We ran r²SCAN + SOC on hole-type charge carriers in Ag$_{2}$GeO$_{3}$ (space group P2$_{1}$2$_{1}$2$_{1}$, no. 19) (remark: The undoped crystal's own electrons and holes change the coefficient by 10 μV/K or more up to 10¹⁹ per cm³ at 600 K and up to 10²⁰ at 900 K, and the second set's often at heavier doping and lower temperature too. Those values, of which some even have their sign reversed, hang on the gap, and on giving electrons and holes the same relaxation time. r2SCAN usually makes a gap too narrow. HSE06 gives these bands a gap of 1.29 eV) and found that its S (600 K, doping 1e+18 cm⁻³) is -247 μV K⁻¹, its S (600 K, doping 1e+19 cm⁻³) is 286 μV K⁻¹, its S (600 K, doping 1e+20 cm⁻³) is 311 μV K⁻¹ and its S (600 K, doping 1e+21 cm⁻³) is 139 μV K⁻¹.
When ordered Hf$_{0.5}$Zr$_{0.5}$TiSb (space group I4mm, no. 107) is calculated with DFT-r2SCAN (remark: the magnetic order is undecided), the net spin moment is 0.00 Bohr magnetons per atom.
When the (101) surface of Cu2BeGeS4 (space group I-42m) (ending in half a plane of Be over S, from the bulk band edges) is calculated with DFT-r2SCAN, the valence band maximum below the vacuum level is 5.55 eV.
We ran r²SCAN + SOC on CB electrons in Ba$_{2}$SrBN$_{3}$ (space group P4/mmm, no. 123) (remark: The undoped crystal's own electrons and holes change the coefficient by 10 μV/K or more up to 10¹⁸ per cm³ at 900 K, and the second set's often at heavier doping and lower temperature too. Those values hang on the gap, and on giving electrons and holes the same relaxation time. r2SCAN usually makes a gap too narrow) and found that its S (600 K, doping 1e+18 cm⁻³) is -504 μV K⁻¹, its S (600 K, doping 1e+19 cm⁻³) is -308 μV K⁻¹, its S (600 K, doping 1e+20 cm⁻³) is -134 μV K⁻¹ and its S (600 K, doping 1e+21 cm⁻³) is -82 μV K⁻¹.
When the gold bromide AuBr (space group P4$_{2}$/ncm, no. 138) is calculated with r²SCAN + SOC, the intrinsic S$_{aa}$(900 K) is 363 μV K⁻¹ and the Seebeck coefficient S$_{c}$ of the undoped material at 900 K is -1126 μV K⁻¹.
We ran DFT-r2SCAN on the iron iridium phosphide Fe$_{3}$IrP$_{8}$ (space group P2/m, no. 10) and found that its worst-axis resistivity scaling figure of merit ρ$_{0}$ × λ is 188 ×10⁻¹⁶ Ω m² and its spin polarisation of the current is 80 %.
When the scandium tantalum carbide ScTa$_{2}$C$_{2}$ (space group C2/c, no. 15) is calculated with DFT-r2SCAN, the unscreened Drude ħω_p is 3.25 eV, the smallest eigenvalue of the unscreened plasma frequency tensor is 2.65 eV, the lowest plasmon energy is 21.20 eV, the negative of the ratio of the real to the imaginary part of the permittivity at 633 nm is 0.02, the total solar absorptance of an opaque surface is 46 % and the VLT (10 nm film) is 32 %.
We ran PET-OMat-S (machine-learned potential) on intermetallic Ti$_{2}$ZnGa (space group P4/mmm, no. 123) and found that its G$_{Hill}$ is 41.53 GPa, its Hill-averaged Young's modulus is 110.9 GPa, its C11 is 162.7 GPa, its C12 is 64.30 GPa, its C13 is 106.1 GPa and its C33 is 131.0 GPa.
We ran r²SCAN+rVV10 on C$_{18}$H$_{38}$Cl$_{4}$CrO$_{4}$Zn$_{2}$ (space group P$\bar{1}$, no. 2) and found that its mean net atomic charge of Cr from Bader analysis is 1.45 e, its mean net atomic charge of Zn from Bader analysis is 1.05 e, its mean net atomic charge of H from Bader analysis is 0.03 e, its mean net atomic charge of C from Bader analysis is 0.14 e, its mean net atomic charge of O from Bader analysis is -1.12 e and its mean net atomic charge of Cl from Bader analysis is -0.70 e.
When TmMg7B16 (space group P6/mmm) is calculated with DFT-PBEsol, the heat of formation is -0.21 eV per atom.
We ran DFT-r2SCAN on the yttrium cobalt nickel silicide YCoNiSi$_{2}$ (space group I$\bar{4}$m2, no. 119) and found that its reflectivity at 450 nm is 37 %, its reflectivity at 550 nm is 39 %, its reflectivity at 633 nm is 48 % and its reflectivity at 650 nm is 51 %.
We ran r²SCAN+rVV10 on the thallium scandium protactinium telluride Tl$_{3}$ScPa$_{2}$Te$_{6}$ (space group C2/m, no. 12) and found that its net spin moment is 0.33 Bohr magnetons per atom.
We ran DFT-HSE06 on ordered Ba$_{0.5}$Sr$_{0.5}$CaOS (space group P3m1, no. 156) and found that its computed lowest direct bandgap is 4.336 eV.
When Pd5Ag3 (space group Fmmm) is calculated with DFT-r2SCAN (remark: metallic, and in good metals electrons carry most of the heat), the K/G is 3.10, the longitudinal wave speed c$_{L}$ is 4.37 km s⁻¹, the transverse acoustic velocity is 2.07 km s⁻¹, the mean sound velocity v$_{m}$ is 2.33 km s⁻¹, the Θ$_{D}$ is 277 K and the theoretical minimum κ$_{L}$ is 0.75 W/(m K).
We ran DFT-r2SCAN on intermetallic RhPt$_{2}$ (space group P$\bar{3}$m1, no. 164) and found that its real permittivity ε′ at 633 nm is -26 and its imaginary part of the relative permittivity at 633 nm is 23.
When Al2PBi (space group Pmc21) is calculated with DFT-PBEsol, the G$_{Hill}$ is 30.18 GPa, the Hill-averaged Young's modulus is 77.78 GPa, the Poisson's ratio (Hill) is 0.288, the longitudinal acoustic velocity (polycrystalline average) is 4.605 km s⁻¹ and the v$_{t}$ (polycrystal) is 2.511 km s⁻¹.